r2SCAN meta-GGA gives NiTbC₂ in #38 an electronic density of states at the Fermi level N(EF) of 0.28 per eV per atom.